Calculated properties

formula, space group, functional, remark, result
NaMgWN3, C2/m, r2SCAN, -, unit cell volume 315.1 Å³; number of formula units Z 4
KZn2UCl8, R-3, r²SCAN+U, -, unit cell volume (hexagonal axes) 1011 Å³; number of atoms in the cell 36
NiTa2P, No. 38, r2SCAN, -, unit cell volume 114.0 Å³; number of formula units Z 2
Li2GeO3 (lithium metagermanate), No. 36, PBE, -, unit cell volume (Z = 4) 265.2 Å³; volume per atom 11.05 Å³
Co9SmMg2, No. 194, PBE, -, unit cell volume (Z = 2) 327.8 Å³
Al3Ir3Ge4, No. 229, r2SCAN, -, unit cell volume 659.2 Å³; number of atoms in the cell 40; volume per atom 16.48 Å³
V3NaS2O14, No. 155, PBE+U, -, unit cell volume (hexagonal axes) 802.8 Å³; number of atoms in the cell 60
SnTl3Ag2Zr2, No. 69, HSE06, -, unit cell volume 690.3 Å³; number of formula units Z 4
double perovskite ScBa2SbO6, -, r2SCAN, -, unit cell volume (40 atoms) 555.6 Å³
zincblende gallium antimonide, -, r2SCAN, -, unit cell volume 230.6 Å³; number of atoms in the cell 8
ScSbTe, No. 129, r²SCAN+rVV10, -, unit cell volume 151.4 Å³; number of atoms in the cell 6
Ga3PtTh, No. 107, r2SCAN, -, unit cell volume 193.9 Å³; number of atoms in the cell 10
Ru3YB2, No. 191, MACE-MPA-0 (machine-learned potential), -, unit cell volume (6 atoms) 80.09 Å³
Zn13K, No. 226, r2SCAN, -, unit cell volume (Z = 8) 1792 Å³; volume per atom 16.00 Å³
MoWS3Se, No. 8, PBE+D3(BJ), -, unit cell volume 430.8 Å³; number of formula units Z 4
Hf2NiSi2, P4/mbm, r2SCAN, -, unit cell volume 155.2 Å³; number of atoms in the cell 10
AuCuAgBr4, No. 82, MACE-MPA-0 (machine-learned potential), doubtful: it relaxed to a cell whose proportions differ from the given one's by over 8%, unit cell volume 441.8 Å³; number of formula units Z 2
Pt2TiZrSi2, No. 115, PET-OMAD-S (machine-learned potential), -, unit cell volume (6 atoms) 105.9 Å³
Sn4Hg2S3Te3, Pm, r2SCAN, -, unit cell volume 358.2 Å³; number of formula units Z 1
Ge2ZrTiO8, No. 21, PBEsol, -, unit cell volume 281.9 Å³; number of formula units Z 2
Rh3Ru4Sc8, No. 221, PBE, -, unit cell volume 264.1 Å³; number of atoms in the cell 15
NdCoGe2, Cmcm, r2SCAN, -, unit cell volume (16 atoms) 295.8 Å³
PuKSe4, No. 125, r²SCAN+rVV10, -, unit cell volume (Z = 2) 326.0 Å³
KVO2, I-42d, r²SCAN+rVV10, -, unit cell volume (16 atoms) 243.0 Å³
Al4As3P, No. 215, PET-OMAD-S+D3(BJ) (machine-learned potential), -, unit cell volume (8 atoms) 173.1 Å³
AlGaO3, No. 161, PET-OMat-S (machine-learned potential), -, "unit cell volume (hexagonal axes, Z = 6) 281.5 Å³"
V2W3C, P4132, PBE, -, unit cell volume 324.7 Å³; number of formula units Z 4
ZnNaRbSe2, No. 119, PET-OMat-S (machine-learned potential), -, unit cell volume 281.6 Å³; number of formula units Z 2; volume per atom 28.16 Å³
Na5LiS6, No. 38, PET-MAD-S 1.6 (machine-learned potential), -, unit cell volume (Z = 2) 513.4 Å³
H-phase Ti2CS, -, vdW-DF3-opt2, -, unit cell volume (8 atoms) 98.32 Å³
Pr3Sb5O12, No. 217, r2SCAN, -, unit cell volume (Z = 4) 1372 Å³
Sc4C2O, No. 166, r2SCAN, -, "unit cell volume (hexagonal axes, Z = 3) 305.3 Å³; volume per atom 14.54 Å³"